DFT results

With DFT-HSE06, we obtain for AgInTeS (I212121) a volume of the unit cell of 466.9 Å³ and a number of atoms in the cell of 16.
Calculations on Cu3AlIn2O6 (C2/m) with MACE-MPA-0 (machine-learned potential) yield a volume of the unit cell (24 atoms) of 309.8 Å³.
Calculations on IrPd (I41/amd) with DFT-HSE06 yield a volume of the unit cell (8 atoms) of 113.7 Å³.
With PBE0, we obtain for B5P3AsSb (R3m) a volume of the unit cell (hexagonal axes, Z = 3) of 395.3 Å³.
Calculations on CsTi20N24 (P-3m1) with DFT-r2SCAN yield a volume of the unit cell of 542.7 Å³, a number of atoms in the cell of 45 and a volume per atom of 12.06 Å³.
Calculations on Cu2Ge4Sb5As (Cm) with DFT-r2SCAN yield a volume of the unit cell of 640.2 Å³ and a number of formula units Z of 2.
With DFT-r2SCAN, we obtain for Ag5Al2 (I4/mmm) a volume of the unit cell of 231.3 Å³ and a number of formula units Z of 2.
Calculations on ordered Si0.375Ge0.625 (P-43m) with PET-OMat-S (machine-learned potential) yield a volume of the unit cell (8 atoms) of 179.1 Å³ and a volume per atom of 22.39 Å³.
With DFT-PBEsol, we obtain for HgIn (R-3m) a volume of the unit cell (hexagonal axes) of 146.3 Å³ and a number of formula units Z of 3.
Calculations on Ba2CrTeO6 (Fm-3m) with HSEsol yield a volume of the unit cell of 524.0 Å³ and a number of formula units Z of 4.
Calculations on CdAlGeN3 (P21) with SevenNet-l3i5 (machine-learned potential) yield a volume of the unit cell of 149.9 Å³, a number of atoms in the cell of 12 and a volume per atom of 12.49 Å³.
With r2SCAN+rVV10, we obtain for FrNaPo (P4/nmm) a volume of the unit cell (6 atoms) of 259.6 Å³ and a volume per atom of 43.27 Å³.
With PET-OMAD-S (machine-learned potential), we obtain for CsNa2I3 (P-3m1) a volume of the unit cell (Z = 1) of 235.7 Å³.
With DFT (LDA), we obtain for zinc-blende GaN a volume of the unit cell of 89.33 Å³ and a number of atoms in the cell of 8.
Calculations on BaCu2O2 (I41/amd) with rigid-ion Morse (force field) (remark: doubtful: it relaxed to a cell whose proportions differ from the given one's by over 8%) yield a volume of the unit cell of 320.9 Å³, a number of formula units Z of 4 and a volume per atom of 16.04 Å³.
Calculations on Bi2Sb2S3Te3 (R-3m) with r2SCAN+D3(BJ) yield a volume of the unit cell (hexagonal axes, 30 atoms) of 876.2 Å³.
Calculations on CuMnSe2 (Pna21) with r2SCAN+rVV10 yield a volume of the unit cell of 350.4 Å³, a number of formula units Z of 4 and a volume per atom of 21.90 Å³.
Calculations on La2NOCl (P3m1) with DFT-r2SCAN yield a volume of the unit cell (5 atoms) of 105.2 Å³ and a volume per atom of 21.04 Å³.
With DFT-r2SCAN, we obtain for RhSn2 (I4/mcm) a volume of the unit cell (Z = 4) of 237.3 Å³.
With DFT-r2SCAN, we obtain for Cd2GeSiAs4 (I-4) a volume of the unit cell of 393.6 Å³, a number of formula units Z of 2 and a volume per atom of 24.60 Å³.
With DFT-HSE06, we obtain for AgBiTe (C2/c) a volume of the unit cell of 735.8 Å³ and a number of formula units Z of 8.
Calculations on Ru2CoNiSi4 (Cmmm) with DFT-r2SCAN yield a volume of the unit cell (16 atoms) of 187.2 Å³.
Calculations on KAlF2Cl2 (P4/mmm) with DFT-PBEsol yield a volume of the unit cell of 108.8 Å³, a number of atoms in the cell of 6 and a volume per atom of 18.13 Å³.
Calculations on chalcopyrite CuGaTe2 (I-42d) with DFT-PBEsol yield a volume of the unit cell of 428.1 Å³ and a number of atoms in the cell of 16.